Mg6IrBi2 in No. 71 | r2SCAN+rVV10 | ⟨ε_2^inter⟩ (800–2500 nm) 17